Calculated properties

strained cells' stresses (r²SCAN+rVV10) gives Nb2Te9 (P-1) (temperature: 300, bands: hse06, carriers: holes, doping: 19) an AMSET input longitudinal modulus of 32 GPa. strained cells' stresses (r²SCAN) gives TiAuGa (F-43m) (temperature: 300, bands: hse06, carriers: holes, doping: 19) an AMSET input longitudinal modulus of 201 GPa. strained cells' stresses (r²SCAN+rVV10) predicts that CdAsP (Pna2_1) (temperature: 300, bands: hse06, carriers: holes, doping: 19) has an AMSET input longitudinal modulus of 92 GPa.